Calculated properties

At the r2SCAN+rVV10 level, Ag3AuSb4Te4 (space group Pc) (temperature: 300) shows a κph ∥ c (300 K, BTE, r2SCAN) of 1.56 W/mK.

At the r²SCAN level, SrPb3Dy2Ta2O12 (space group P2_1) (temperature: 300) shows a κph ∥ c (300 K, BTE, r2SCAN) of 1.28 W/mK.

According to r²SCAN, zircon-type ScAsO4 (space group I4_1/amd) (temperature: 300) has a κph ∥ c (300 K, BTE, r2SCAN) of 11.73 W/mK.

According to r²SCAN, wurtzite GaN (space group P63mc) (temperature: 300) has a κph ∥ c (300 K, BTE, r2SCAN) of 231.65 W/mK. Experimentally, GaN (P63mc) has a thermal conductivity of 200 W/(m K) (along c).

At the r2SCAN+rVV10 level, Ag3TaTe4 (space group P-43m) (temperature: 300) shows a κph ∥ c (300 K, BTE, r2SCAN) of 2.22 W/mK.

According to r²SCAN, SrZnB2O5 (space group C2) has a κph ∥ c (300 K, BTE, r2SCAN) of 2.19 W/mK.

According to r²SCAN, ZnBeTe2 (space group P-4m2) (temperature: 300) has a κph ∥ c (300 K, BTE, r2SCAN) of 17.71 W/mK.

At the r²SCAN level, chalcopyrite BeSiN2 (temperature: 300) shows a κph ∥ c (300 K, BTE, r2SCAN) of 205.03 W/mK.